## Li2CdSiO4 (Pnma)
r²SCAN results
electron density of states mass: 0.44 m_e
effective density of conduction states at 300 K: 7.4e+18 per cm³
distance to the next conduction band: 1.18 eV
hole mass: 4.1 m_e
hole density of states mass: 11 m_e
effective density of valence states at 300 K: 9.5e+20 per cm³